Computed values

r2SCAN run on Nb2Pd3 in I4/mmm finished: plasma energy = 5.51 eV, rms Fermi velocity ⟨v_F²⟩^(1/2) = 5.67 ×10⁵ m/s, ρλ = 9.91 ×10⁻¹⁶ Ω m², lowest plasma frequency ωp = 4.29 eV, maximum Drude plasma frequency = 6.03 eV, figure of merit ρλ along the optimal transport axis = 8.42 ×10⁻¹⁶ Ω m²
r2SCAN run on YScNiRu in F-43m finished: plasma energy = 3.93 eV, rms Fermi velocity ⟨v_F²⟩^(1/2) = 5.52 ×10⁵ m/s, ρλ = 19.4 ×10⁻¹⁶ Ω m², current spin polarization = -1 %